Simulation summary

Task: estimate the r²SCAN result for molybdenum(VI) oxide (MoO3) (No. 33).
Answer: α_e 1.83, polaron binding energy for electrons 137 meV, electron polaron mass 0.94 mₑ and average longitudinal optical (LO) phonon energy 75 meV

Task: estimate the r²SCAN result for Ba2Sc2O5 (No. 46).
Answer: α_e 2.61, polaron binding energy for electrons 170 meV, electron polaron mass 1.3 mₑ, Fröhlich α (holes) 3.49 and hole polaron binding energy 233 meV